DFT results

r2SCAN gives crystalline NbTc on amorphous ZrO2 with 4.5 O/nm² between them (remark: a learned potential made the glass; this method failed its lab check) a WF_eff of 4.082 eV.

r2SCAN predicts that the interface between Au3Fe and a-HfO2 (remark: a learned potential made the glass; this method failed a lab check: effective work function on HfO₂) has a WF_eff of 4.706 eV.

r2SCAN predicts that largely disordered CaRe on amorphous ZrO2 with 4.5 O/nm² between them (remark: a learned potential made the glass; this method failed its lab check) has a WF_eff of 3.291 eV.

r2SCAN predicts that the interface between crystalline W3Ir and a-Al2O3, with 7 O/nm² at the interface (remark: a learned potential made the glass; this method failed its lab check) has a WF_eff of 4.980 eV.

r2SCAN gives the interface between Mn3Lu and a-Al2O3 (remark: a learned potential made the glass; this method failed a lab check: effective work function on HfO₂) a WF_eff of 3.585 eV.

r2SCAN gives the interface between largely disordered LaTl and a-HfSiO4, with 4.5 O/nm² at the interface (remark: a learned potential made the glass; this method failed its lab check) a WF_eff of 3.642 eV.

r2SCAN predicts that Ti3La on amorphous HfO2 (remark: a learned potential made the glass; this method failed a lab check: effective work function on HfO₂) has a WF_eff of 3.339 eV.

r2SCAN gives crystalline Zr3WN4 on amorphous Al2O3 with 4.5 O/nm² between them (remark: a learned potential made the glass; this method failed its lab check) a WF_eff of 4.284 eV.

r2SCAN gives the interface between Y and a-HfO2 (remark: a learned potential made the glass; this method failed a lab check: effective work function on HfO₂) a WF_eff of 3.31 eV.